First-principles data

r2SCAN with HSE06 band edges predicts that Sn on Cd's site in Cd2SnGeP4 in I-4 (site 2a at 0 0 0, in the growth that favours it most) (remark: further charges may be stable) has a formation energy for EF in the middle of the band gap of 0.54 eV.

OFR2 gives Zr2TaC2 in C2/c a formation energy per atom of -0.84 eV atom⁻¹.

r2SCAN + spin-orbit coupling gives free carriers (electrons) in Lu2TiO5 in C2/c a S (600 K, doping 1e+18 cm⁻³) of -789 uV/K, a S (600 K, doping 1e+19 cm⁻³) of -590 uV/K, a S (600 K, doping 1e+20 cm⁻³) of -392 uV/K and a S (600 K, doping 1e+21 cm⁻³) of -196 uV/K.

r2SCAN+rVV10 predicts that Rb2PtPo2 in Immm has a 4p orbital population per Rb atom (occupied states) of 6.0, a VBM-referenced center of mass of the occupied Rb 4p partial DOS of -11.62 eV, a 5d orbital population per Pt atom (occupied states) of 9.1, a VBM-referenced center of mass of the occupied Pt 5d partial DOS of -2.21 eV, a 6p orbital population per Po atom (occupied states) of 4.7 and a VBM-referenced center of mass of the occupied Po 6p partial DOS of -2.01 eV.

r²SCAN predicts that Ca2TiPt4Si3 in P-4m2 has an ε2^inter(0.5 eV) of 64, an ε2^inter(0.75 eV) of 36, an ε2^inter(1 eV) of 21, an ε2^inter(1.25 eV) of 18, an ε2^inter(1.5 eV) of 20 and an ε2^inter(2 eV) of 17.

r2SCAN+rVV10 shifted to the HSE06 gap predicts that InSnSe3 in P-31m has a no(589 nm) of 4.00 and a refractive index n in the crystallographic c direction at λ = 589 nm of 3.36.

PBEsol gives In6AlGa3P10 in C2 (remark: doubtful: it relaxed to a cell whose proportions differ from the given one's by over 8%) a mh* (harmonic average over directions) of 0.176 m_e and an energy of mixing ΔE_mix (reference states: In3Ga2P5 and In3Al2P5, both in space group I-4m2) of 0.767 meV atom⁻¹.

r2SCAN+rVV10 with HSE06 band edges predicts that PtSeS on ZrSeS (remark: this method failed a lab check: barrier for holes) has a valence band offset ΔEv (positive if lower in PtSeS) of 0.467 eV.

r²SCAN gives Ag2AuZn6 in C2/m a DOS at EF with SOC of 0.29 per eV per atom.

r2SCAN shifted to the HSE06 gap gives Na2AmIO6 in R-3 a computed energy difference ΔE (absorption onset minus band gap) of 0.02 eV, a photon energy at which the direct absorption coefficient reaches 10 μm⁻¹ of 3.19 eV, a direct-transition absorption coefficient α(589 nm) of 0.00 per μm and an ideal solar conversion efficiency of a 0.5 micron thick PV cell without phonon-assisted absorption of 8.0 %.

r²SCAN predicts that Sc2GaBi in Cmcm has an ε2^inter(3 eV) of 12 and an ε2^inter(5 eV) of 9.1.

r²SCAN predicts that hexagonal cadmium sulfide has a phononic thermal conductivity κph parallel to the crystallographic a axis at room temperature from the BTE at the r2SCAN level of 12.95 W/m-K, a b-axis lattice thermal conductivity at room temperature from the Boltzmann transport equation with r2SCAN of 12.95 W/m-K, a κL,c(300 K) from DFT (r2SCAN) + phonon BTE of 14.09 W/m-K, a phonon mean free path at which the normalized cumulative κL reaches 0.5 (BTE with r2SCAN, T = 300 K) of 130.1 nm, a r2SCAN-BTE orientationally averaged lattice thermal conductivity at room temperature in the isotopically pure limit of 13.93 W/m-K and a four-phonon scattering rate of heat-carrying phonons normalized to their total rate at room temperature (Boltzmann equation, r2SCAN functional) of 34.3 %. Experimentally, it has a thermal conductivity of 14 W/(m K) (greenockite, in the basal plane) and a thermal conductivity of 0.2 W/(cm K) (wurtzite, along c).